DFT results

Al4P3Si9 in P-4m2, tetragonal by GGA-PBEsol -> unit-cell volume 328.6 Å³, number of atoms in the cell 16, volume per atom 20.54 Å³
Sr2GaTaO6 in I4/m by r2SCAN+U -> volume of the unit cell (20 atoms) 245.2 Å³
Ga2Al2P3As in Pm by PET-OMat-S+D3(BJ) (machine-learned potential) -> unit cell volume (16 atoms) 333.3 Å³
intermetallic Nb3Ru in Immm, orthorhombic by MS0 -> volume of the conventional unit cell 132.9 Å³, number of formula units Z 2
cubic HOY in F-43m, cubic by r²SCAN -> unit-cell volume (12 atoms) 147.0 Å³
Br6C4 in C2/m, monoclinic by DFT-LDA -> volume of the conventional unit cell (Z = 2) 569.2 Å³
Ag3BiSe4 in Pmn21 by GGA-PBEsol -> unit cell volume (Z = 2) 437.1 Å³
strontium bismuth oxide SrBi2O6 in P-31m, trigonal by rev-vdW-DF2 -> unit cell volume 146.1 Å³, number of formula units Z 1
AsAu2Ca2P in Cm, monoclinic by r²SCAN -> conventional cell volume 262.4 Å³, number of atoms in the cell 12
HfS3Se7Zr4 in P3m1, trigonal by vdW-DF2 -> unit-cell volume 409.8 Å³, number of atoms in the cell 15, volume per atom 27.32 Å³
Br3ClCsH2Rb in C2, monoclinic by GGA-PBEsol -> cell volume V 495.3 Å³, number of atoms in the cell 16
intermetallic Hf2Co3Al in R-3m, rhombohedral by PET-OMat-S (machine-learned potential) -> unit cell volume (hexagonal axes) 254.5 Å³, number of atoms in the cell 18
PtTeSe in P-3m1 by rev-vdW-DF2 -> unit-cell volume (Z = 4) 273.9 Å³, volume per atom 22.83 Å³
As2GePb in P-4m2, tetragonal by r²SCAN -> cell volume (Z = 1) 117.1 Å³
Ge3Si in C2/m, monoclinic by r²SCAN -> cell volume 353.1 Å³, number of formula units Z 4
Zr5Rh3 in P63/mcm by r²SCAN -> conventional cell volume 307.5 Å³, number of atoms in the cell 16, volume per atom 19.22 Å³